r²SCAN+rVV10 predicts that AgCuCdSiTe4 (I-4) has a rms displacement at 298 K (Ag, c) of 0.179 Å, a rms displacement at 298 K (Ag, perpendicular to c) of 0.161 Å, a rms displacement at 298 K (Cu, c) of 0.143 Å, a rms displacement at 298 K (Cu, perpendicular to c) of 0.145 Å, a rms displacement at 298 K (Cd, c) of 0.157 Å and a rms displacement at 298 K (Cd, perpendicular to c) of 0.143 Å.